orthorhombic SiS$_{2}$
functional: r2SCAN+rVV10 shifted to the HSE06 gap
n(0): 2.07
electronic contribution to the dielectric constant: 4.30
refractive index at 589 nm: 2.13
Δn(λ → ∞): 0.198
optical birefringence at 589 nm: 0.215
Abbe number (ν$_{d}$): 27

C$_{16}$H$_{20}$N$_{2}$OS (#2)
functional: r2SCAN+rVV10 shifted to the HSE06 gap
n(0): 1.74
electronic contribution to the dielectric constant: 3.03
refractive index at 589 nm: 1.78
Δn(λ → ∞): 0.228
optical birefringence at 589 nm: 0.260
Abbe number (ν$_{d}$): 23